First-principles data

Task: estimate the GGA-PBEsol result for TaGa (P4/mmm).
Answer: conventional cell volume (2 atoms) 32.42 Å³

Q: What does r²SCAN give for Tl<sub>8</sub>Al (C2/m)?
A: The conventional cell volume is 520.5 Å³, the number of atoms in the cell is 18 and the volume per atom is 28.92 Å³.

Task: estimate the PET-OMat-S (machine-learned potential) result for Ce<sub>3</sub>Sn (Pm-3m).
Answer: conventional cell volume 110.5 Å³, number of atoms in the cell 4 and volume per atom 27.64 Å³

Q: What does r²SCAN give for SrCu<sub>2</sub>Ag<sub>3</sub> (R3m)?
A: The conventional cell volume (hexagonal axes, Z = 3) is 344.6 Å³.